Calculations on AgAuMgTi [F4̄3m] with r²SCAN yield a net moment m per formula unit of 0.00 μB. With r²SCAN, we obtain for K₃Se₄Ta [I4̄3m] a net magnetic moment of 0.00 μB/formula unit. With r²SCAN, we obtain for CaSn3 [Pm-3m] a total magnetic moment of 0.00 μB per formula unit. Calculations on AgAlP₂S₆ [C2] with r2SCAN+rVV10 yield a net magnetic moment of 0.00 μB per formula unit. Calculations on GeScW₂ [I4₁/amd] with r²SCAN yield a net moment of 0.00 μB/formula unit. Calculations on Mo₃S₂Se₆V [P3m1] with r2SCAN+D3(BJ) (remark: another spin order may be lower) yield a magnetic moment of 0.99 μB/formula unit. With r²SCAN, we obtain for AlFeMnTi [F4̄3m] a magnetic moment per formula unit of 4.09 μB. Calculations on FeGa₂Ru₃ [Amm2] with HSE06 (remark: another spin order may be lower) yield a net moment of 4.33 μB/formula unit. Calculations on O₁₂P₄SnZn [C2/c] with r²SCAN yield a magnetic moment per formula unit of 0.00 μB. With r²SCAN, we obtain for Cu₅O₄Sc [Pbcn] a magnetic moment of 0.00 μB per formula unit. With r²SCAN, we obtain for SrGaSiH [P3m1] a net magnetic moment of 0.00 μB per formula unit. With PBE, we obtain for NbOF [R3m] a magnetic moment of 0.00 μB per formula unit. Calculations on CuNi₈ [I4/mmm] with r²SCAN yield a net magnetic moment of 5.6 μB per formula unit. With r2SCAN+U, we obtain for O₁₂PbPu₃Tl₂ [P1̄] a total magnetic moment per formula unit of 2.00 μB. Calculations on GdMoO4F [P21/c] with PBE+U (remark: other calculations of this phase find no net moment) yield a total magnetic moment per formula unit of 7.0 μB. With LDA, we obtain for Au₆CoMnPd [Cm] (remark: another spin order may be lower) a total spin moment of 6.14 μB per formula unit. With r²SCAN, we obtain for AcBe2Si2 [I4/mmm] a magnetic moment of 0.00 μB per formula unit. With r²SCAN, we obtain for BiC₂CuSc₄ [P6̄m2] a net moment per formula unit of 0.82 μB. Calculations on Co4Ga3Sn [R-3m] with r²SCAN yield a magnetic moment of 0.00 μB per formula unit. With r2SCANh, we obtain for INaS₅Zn₅ [Pca2₁] a total spin moment per formula unit of 0.00 μB. With r²SCAN, we obtain for Ba₂Mg₃PbSb₃ [P3̄m1] a magnetic moment of 0.00 μB per formula unit. With r2SCAN+rVV10, we obtain for Cu₆Li₆Na [Immm] a magnetic moment per formula unit of 0.00 μB. Calculations on NaBaScBr6 [P-31c] with PBE yield a total spin moment of 0.00 μB/formula unit. With PBE, we obtain for VWS4 [P-6m2] (remark: another spin order may be lower) a total magnetic moment of 0.80 μB per formula unit.